First-principles data

Tb2Zr2O7 (Fd-3m) was studied in r2SCAN (remark: 4f moments left out), where its total spin moment per formula unit equals 0.00 μB.

SrIrCl6 (C2/c) was studied in r2SCAN+rVV10, where its total spin moment per formula unit equals 1.00 μB.

Within r2SCAN, In7V4Se14 (P3) (remark: the magnetic order is undecided) is found to have a net moment of 5.14 μB/formula unit.

Within r2SCAN, In5Ga2N7 (P21) is found to have a total moment μ_tot of 0.00 μB per formula unit.

Within HSE12, CaEuPBr (P2/m) (remark: another spin order may be lower) is found to have a total spin moment of 7.0 μB/formula unit.

DyLaRu6B4 (P6/mmm) was studied in PBE (remark: another spin order may be lower), where its total magnetic moment equals 5.03 μB per formula unit.

Within r2SCAN, barium thorium oxide (BaThO3) (P4/mbm) is found to have a total spin moment per formula unit of 0.00 μB.

Within PBEsol, PtCo5Si3 (Amm2) (remark: another spin order may be lower) is found to have a magnetic moment of 4.20 μB per formula unit.

Nb6Mn6BeSi4C (P-62m) was studied in r2SCAN (remark: the magnetic order is undecided), where its total spin moment equals 0.00 μB/formula unit.

Within r2SCAN, YZn4Al4P8 (P3m1) is found to have a total spin moment per formula unit of 0.00 μB.

FeCo2Ni (R3m) was studied in BLYP (remark: another spin order may be lower), where its net magnetic moment equals 6.36 μB per formula unit.

TlHg2UBr6 (Fm-3m) was studied in r2SCAN+U, where its total spin moment equals 0.00 μB/formula unit.